SOGGA run on InGa2Al3As6 (space group P3m1, no. 156) finished: unit cell volume = 281.4 Å³, number of formula units Z = 1
r2SCAN+D3 run on H-form phosphoric anhydride finished: unit cell volume (hexagonal axes, 84 atoms) = 1156 Å³, volume per atom = 13.76 Å³
DFT-PBEsol run on Ta2Co2Al (space group P4/mbm) finished: unit cell volume (10 atoms) = 140.4 Å³
DFT-r2SCAN run on bismuth copper oxytelluride (space group P4/nmm, no. 129) finished: unit cell volume = 156.3 Å³, number of formula units Z = 2